An ultrathin sheet of VSe2H (double layer, interlayer rotation 180°, Se–Se eclipsed across the interface) was studied in DFT (LDA), where its bilayer E_bind per unit area equals 0.108 J m-2. An ultrathin sheet of NbS2H (two monolayers in the same orientation, sulfur above sulfur) was studied in r2SCAN+D3(BJ), where its bilayer E_bind per unit area equals 0.269 J m-2.